TlTa₆W₂Si₈N₂₀ (P-6m2, no. 187) was studied in PBEsol, where its unit cell volume (Z = 1) equals 445.9 Å³.

Ag₃Sc₂Au₂Zn (P-4m2, no. 115) was studied in HSE06, where its unit cell volume (8 atoms) equals 143.8 Å³.

Within r2SCAN, EuTiF₆ (Fm-3m, no. 225) is found to have a unit cell volume (32 atoms) of 614.1 Å³ and a volume per atom of 19.19 Å³.

Within PET-OMAD-S (machine-learned potential), C15 MgZn₂ is found to have a unit cell volume of 381.2 Å³ and a number of formula units Z of 8.

LiNb12C9S6 (P-31m) was studied in r2SCAN, where its unit cell volume equals 387.2 Å³ and its number of atoms in the cell equals 28.

Within r2SCAN, CoRh₃Al₄ (P4/mmm, no. 123) is found to have a unit cell volume of 102.2 Å³ and a number of atoms in the cell of 8.

Ga₈S₈TeSe₃ (Pmm2, no. 25) was studied in PBEsol, where its unit cell volume equals 498.1 Å³ and its number of atoms in the cell equals 20.

Within r2SCAN, Hf₃ZrN₂ (Amm2, no. 38) is found to have a unit cell volume of 186.6 Å³ and a number of atoms in the cell of 12.